Calculated properties

SrCu2P2 (I4/mmm) by DFT-r2SCAN → unit cell volume 166.4 Å³, number of atoms in the cell 10